Calculated properties

compound, symmetry, theory, result
H2Se3TeY2, No. 6, PET-OMAD-S+D3(BJ) (machine-learned potential), cell volume V (8 atoms) 184.4 Å³; volume per atom 23.05 Å³
FrBe2(BO3)F2, R32, r2SCAN, "unit cell volume (hexagonal axes, Z = 3) 380.2 Å³"